First-principles data

1. Sc3CoAg2 (Cmmm): r²SCAN elastic constant C44 46.7 GPa, elastic constant C55 45.7 GPa, elastic constant C66 29.5 GPa
2. NbMo4 (C2/m, No. 12): r²SCAN elastic constant C44 125 GPa, elastic constant C55 139 GPa, elastic constant C66 119 GPa, elastic constant C15 16.2 GPa, elastic constant C25 -31.5 GPa, elastic constant C35 14.1 GPa
3. Ba5SiSb2 (Pnma, No. 62): r²SCAN+rVV10 elastic constant C44 21.9 GPa, elastic constant C55 14.2 GPa, elastic constant C66 21.4 GPa
4. CsMo6Te7 (R-3, No. 148): r²SCAN+rVV10 elastic constant C15 -4.4 GPa